Simulation summary

According to r2SCAN meta-GGA, PdScLa (space group P4/nmm, no. 129) has a shear modulus of 15.0 GPa, a modulus of elasticity of 41.8 GPa, a Poisson ratio (ν) of 0.40, a crystallographic density D_x of 6.37 g/cm³, a bulk modulus (K) of 66.4 GPa and a universal anisotropy index A^U of 0.68.